[r2SCAN] O8P2PuRb3 [#12]: local magnetic moment on Pu = 4.44 Bohr magnetons
[r2SCAN] VMoAs4 [Cm]: local magnetic moment on V = 0.61 Bohr magnetons, local magnetic moment on Mo = 0.17 Bohr magnetons
[r2SCAN+U] MnRhPuO6 [C2/c]: local magnetic moment on Mn = 3.41 Bohr magnetons, local magnetic moment on Rh = -0.11 Bohr magnetons, local magnetic moment on Pu = 2.34 Bohr magnetons
[r2SCAN] Ge2HLa2Sc2 [#139]: local magnetic moment on La = 0.21 Bohr magnetons, local magnetic moment on Sc = 0.30 Bohr magnetons, local magnetic moment on Ge = -0.06 Bohr magnetons
[r2SCAN] Co5Pt4 [I4/mmm]: local magnetic moment on Pt = 0.34 Bohr magnetons
[r2SCAN+U] Cl6NpRbSr [#163]: local magnetic moment on Np = 3.70 Bohr magnetons
[r2SCAN+U+rVV10] Ag2Cl6TlV [#1]: local magnetic moment on V = 1.77 Bohr magnetons
[r2SCAN] Co6Y12Zn [#204]: local magnetic moment on Y = -0.13 Bohr magnetons, local magnetic moment on Co = 1.01 Bohr magnetons, local magnetic moment on Zn = -0.04 Bohr magnetons
[r2SCAN+rVV10] BaCmCl5 [#15]: magnetic moment per Cm site = 6.72 Bohr magnetons
[r2SCAN] Sc5Y [#155]: local magnetic moment on Y = 0.31 Bohr magnetons
[r2SCAN] BaFeMoP2 [#119]: local magnetic moment on Mo = 0.18 Bohr magnetons, local magnetic moment on Fe = 2.41 Bohr magnetons, local magnetic moment on P = -0.03 Bohr magnetons
[r2SCAN] CuO3Ru [#204]: local magnetic moment on Ru = 1.02 Bohr magnetons, local magnetic moment on O = 0.12 Bohr magnetons
[r2SCAN] AgInNi4 [#216]: local magnetic moment on Ni = 0.44 Bohr magnetons
[r2SCAN+rVV10] C24H16CoN10Se2 [P-1]: local magnetic moment on Co = 2.55 Bohr magnetons
[r2SCAN] EuH4Zn [#62]: local magnetic moment on Eu = 6.65 Bohr magnetons
[r2SCAN+rVV10] Tl2U2HfSe6 [C2/m]: local magnetic moment on U = 2.56 Bohr magnetons, local magnetic moment on Hf = 0.12 Bohr magnetons
[r2SCAN] YWFe6Co5 [Imm2]: local magnetic moment on Y = -0.23 Bohr magnetons, local magnetic moment on W = -0.30 Bohr magnetons
[r2SCAN] Ca2MgSr6 [#136]: local magnetic moment on Mg = 0.07 Bohr magnetons
[r2SCAN+rVV10] Rb4ScPu3S8 [R-3m]: local magnetic moment on Sc = 0.03 Bohr magnetons, local magnetic moment on Pu = 4.73 Bohr magnetons
[r2SCAN] CeH3Ir [#63]: local magnetic moment on Ce = 0.86 Bohr magnetons
[r2SCAN] Ag2RhY8 [#12]: local magnetic moment on Rh = 0.05 Bohr magnetons
[r2SCAN+rVV10] C32H16CuF12N8Sb2 [#2]: local magnetic moment on Cu = 0.61 Bohr magnetons
[r2SCAN] GdO12Y7 [#24]: local magnetic moment on Gd = 6.85 Bohr magnetons
[r2SCAN] AlCo4Ge [#26]: local magnetic moment on Al = -0.05 Bohr magnetons, local magnetic moment on Ge = -0.03 Bohr magnetons